Q: What does HSE06 give for CaZrN2 (calcium zirconium nitride) (R-3m)?
A: The unit cell volume (hexagonal axes) is 158.2 Å³ and the number of formula units Z is 3.

Q: What does LDA give for VGeO4 (I-4)?
A: The unit cell volume is 186.7 Å³ and the number of atoms in the cell is 12.

Q: What does PBE give for LaSb2 (lanthanum antimonide) (I4/mmm)?
A: The unit cell volume (Z = 2) is 207.4 Å³.

Task: estimate the r2SCAN result for CaCs2P2O6 (R-3m).
Answer: unit cell volume (hexagonal axes) 541.5 Å³ and number of formula units Z 3